DFT results

FeO$_{3}$Ti (Cc, monoclinic)
functional: r2SCAN+U
calculated Kane energy of the transition across the least direct gap: 0.05 eV
calculated height of the onset of absorption above the band gap: 0.07 eV
birefringence at 589 nm: 0.179
refractive index at 589 nm: 2.58
experiment: FeO3Ti (ilmenite, R-3): refractive index = 2.7 (at 589 nm, in the basal plane)